crystal & symmetry & functional & result \\
\hline
monoclinic GaInTe3 & Cc, No. 9 & HSE06+SOC & S (undoped, highest-σ direction, 900 K) -190 μV K⁻¹; intrinsic Seebeck coefficient along the second most conductive axis at 600 K -338 μV K⁻¹; intrinsic Seebeck coefficient along the second most conductive axis at 900 K -162 μV K⁻¹; Seebeck coefficient α without doping (third most conductive axis, T = 900 K) -41 μV K⁻¹ \\
Au3SbS3 & R3c & r2SCAN+SOC & intrinsic Seebeck coefficient at 900 K -536 μV K⁻¹ \\
monoclinic SnBaO2 & P2_1/c, No. 14 & r2SCAN+SOC & S (undoped, highest-σ direction, 900 K) -308 μV K⁻¹; intrinsic Seebeck coefficient along the second most conductive axis at 900 K -923 μV K⁻¹; Seebeck coefficient α without doping (third most conductive axis, T = 900 K) 786 μV K⁻¹ \\
Zn2TeSe & P-4m2 & HSE06+SOC & undoped thermopower at 900 K with ∇T along a -534 μV K⁻¹; c-axis Seebeck coefficient αc (undoped, T = 900 K) -647 μV K⁻¹ \\